Computed values

Formula & Symmetry & Theory & Remark & Heat of formation [eV/atom] \\
\hline
TiCdK2O4 & I-4 & mBEEF & doubtful: it includes the strain energy of another functional's geometry & -2.3 \\